First-principles data

## cubic FeCo3 [Fm-3m, no. 225]
r2SCAN results
B0: 204 GPa

## monoclinic Li2Sr4(O2)5 [P2_1/c, no. 14]
r2SCAN results
B0: 65 GPa

## Si2Se [Pmmn]
r²SCAN+D4 results
B0: 38 GPa

## orthorhombic Ba2Sn2Bi [Cmmm, no. 65]
r²SCAN+rVV10 results
B0: 35 GPa

## double perovskite Sr2LaBiO6
r2SCAN results
B0: 117 GPa

## cubic double perovskite Sr2AlSbO6
r2SCAN results
B0: 177 GPa

## cubic HfNi4Pt [F-43m, no. 216]
r2SCAN results
B0: 225 GPa

## monoclinic C12H7CuN6O2 [P2_1, no. 4]
r²SCAN+rVV10 results
B0: 16 GPa